LaNpF6 (space group Amm2) by r2SCAN+U => net moment 0.50 μB per atom
cesium yttrium neptunium sulfide (Cs2YNpS4) (space group No. 10) by r2SCAN+rVV10 => net moment 0.00 μB per atom
thallium lead protactinium selenide (Tl2Pb3PaSe6) (space group No. 12) by r2SCAN+rVV10 => net moment 0.08 μB per atom
lanthanum nickel platinum boride (La2NiPt6B) (space group No. 166) by r2SCAN meta-GGA => net moment 0.00 μB per atom
Hf7Pd16CuSn8 (space group Fm-3m) by r2SCAN meta-GGA => net moment 0.00 μB per atom
zircon-type hafnium silicate by HSE06 hybrid DFT => net moment 0.00 μB per atom
promethium zirconium oxide (Pm2Zr2O7) (space group No. 40) by r2SCAN meta-GGA (remark: 4f moments left out) => net moment 0.00 μB per atom
potassium vanadium bromide (K2VBr6), (111) slab, approximately 12 Å thick, indexed in the unit cell of the ordered structure by HSE12s => net moment 0.11 μB per atom
Fe8Co2Ga intermetallic (space group No. 160) by r2SCAN meta-GGA => net moment 2.27 μB per atom
lanthanum tantalate (LaTaO4) (space group No. 61) by r2SCAN meta-GGA => net moment 0.00 μB per atom
Ti4CoNi8Al3 intermetallic (space group No. 123), external pressure of 8 GPa by HSEsol => net moment 0.48 μB per atom
cesium telluride (Cs2Te5) (space group No. 12) by r2SCAN meta-GGA => net moment 0.00 μB per atom